DFT results

## cubic Rb2PoCl6 [Fm-3m]
r2SCAN+rVV10 results
electron effective mass for density of states calculations: 1.6 m_0
300 K effective density of conduction-band states N_C: 4.9e+19 cm⁻³
energy separation between the two lowest conduction bands: 0.82 eV
m_h*: 2.2 m_0
DOS effective mass m*_DOS (holes): 9.1 m_0
300 K effective density of valence-band states N_V: 6.9e+20 cm⁻³

## orthorhombic Au2Zn2Al [Pmmn]
r2SCAN results
remark: metallic, and in good metals electrons carry most of the heat
bulk modulus divided by modulus of rigidity: 6.42
longitudinal acoustic velocity: 3.48 km/s
transverse wave speed c_T: 1.25 km/s
mean sound velocity v_m: 1.42 km/s
Debye temp.: 164 K
amorphous limit of the lattice thermal conductivity: 0.50 W m⁻¹ K⁻¹

## tetragonal ordered GaP0.25As0.5Sb0.25 [I-42m], on the lattice of Al4PAs2Sb
r2SCAN results
mean nearest-neighbor separation: 2.438 Å
mean distance between the gallium site and the 4 closest atoms: 2.492 Å

## rhombohedral Cs4La3ErS8 [R-3m]
r2SCAN+rVV10 results
volume per atom: 31.2 Å^3/atom

## 2H-VSe2 [P6_3/mmc]
HSE06 results
largest single-site spin moment (m_max): 1.257 Bohr magnetons

## monoclinic Fe5Ga [C2/m]
r2SCAN results
ρ: 8.082 g/cm³
mean nearest-neighbor separation: 2.460 Å
cell parameter a: 8.591 Å
b-axis length: 4.078 Å
c-axis length: 5.015 Å
∠(a, c) of the conventional cell: 125.3 °

## Sr3Ga2As4 [C2/c], +1.6% biaxial strain in the (100) plane, other dimensions held
HSE06 results
calculated energy gap: 1.34 eV

## RbNa2MnO4 [I-4]
r2SCAN results
remark: doubtful
direction-averaged hole mass m_h (harmonic mean): 4.205 m_0

## tetragonal SrNiZn2Ga [P4/mmm]
r2SCAN results
plasma frequency: 4.14 eV
root-mean-square Fermi velocity: 4.63 ×10⁵ m/s
ρ·λ: 15.5 ×10⁻¹⁶ Ω m²
minimum plasma frequency: 3.82 eV
maximum plasma frequency: 4.72 eV
ρ × λ (best axis): 11.8 ×10⁻¹⁶ Ω m²

## triclinic Sr4Ca4Co5Fe3O24 [P1]
r2SCAN results
magnetization M: 0.62 μB/atom

## triclinic C11H5F4NO [P-1]
r2SCAN+rVV10 results
energy above the convex hull: 285 meV atom⁻¹
cohesive energy: 5.37 eV atom⁻¹
ρ: 1.86 g/cm³

## SrInGe [C2/m]
r2SCAN results
elastic tensor component C11: 72.0 GPa
elastic tensor component C12: 20.9 GPa
elastic tensor component C13: 29.3 GPa
elastic tensor component C22: 93.7 GPa
elastic tensor component C23: 36.4 GPa
elastic tensor component C33: 59.6 GPa

## hexagonal BaAg4Al6 [P-6m2]
r2SCAN results
absorption cross section per unit volume of a small sphere in water from 400 to 700 nm: 13 μm²/μm³
absorption cross section per unit volume of a small sphere in water from 700 to 1350 nm: 3.6 μm²/μm³

## trigonal Bi2O3 [P31c], -3.6% biaxial strain in the (0001) plane
PBEsol results
E_strain: 20.71 meV atom⁻¹
average of the two in-plane principal stresses (tension taken as positive): -6.538 GPa

## trigonal HfPt3Se8 [P-3m1]
HSE06+D3(BJ) results
near-Fermi-level density of states (DOS, window half-width ≈ 0.4 eV): 0.072 states/eV per atom

## orthorhombic BaGa2Se4 [Cccm], V_Ba center
r2SCAN+rVV10 with HSE06 band edges results
remark: further charges may be stable
(−/2−) defect level above the top of the valence band: 0.89 eV
(−/2−) defect level below the bottom of the conduction band: 1.92 eV